First-principles data

Calculations on UNi4Al in F-43m with r²SCAN yield an electron occupation of the 3p subshell per aluminum atom of 2.1 and an Al 3p-band center vs. E$_F$ (occupied states) of -3.47 eV. Calculations on Sr3SbAs2 in P-62m with r2SCAN+rVV10 yield an electron occupation of the 5s subshell per antimony atom of 1.7, a Sb 5s-band center vs. VBM (occupied states) of -8.72 eV, an electron occupation of the 5p subshell per antimony atom of 4.4, a Sb 5p-band center vs. VBM (occupied states) of -1.78 eV, an electron occupation of the 4s subshell per arsenic atom of 1.8 and an As 4s-band center vs. VBM (occupied states) of -10.12 eV. Calculations on La$_3$Ir$_2$CuIn$_3$ in P$\bar{6}$2m with r²SCAN yield an electron occupation of the 5d subshell per lanthanum atom of 2.2, a La 5d-band center vs. E$_F$ (occupied states) of -2.48 eV, an electron occupation of the 4f subshell per lanthanum atom of 0.2, a La 4f-band center vs. E$_F$ (occupied states) of -1.65 eV, an electron occupation of the 5d subshell per iridium atom of 8.1 and an Ir 5d-band center vs. E$_F$ (occupied states) of -2.22 eV. Calculations on C$_{10}$H$_{12}$N$_8$O$_4$ in C2/c with r2SCAN+rVV10 yield an electron occupation of the 2p subshell per carbon atom of 2.3, a C 2p-band center vs. VBM (occupied states) of -5.82 eV, an electron occupation of the 1s subshell per hydrogen atom of 0.5, a H 1s-band center vs. VBM (occupied states) of -7.95 eV, an electron occupation of the 2p subshell per oxygen atom of 4.7 and an O 2p-band center vs. VBM (occupied states) of -3.36 eV.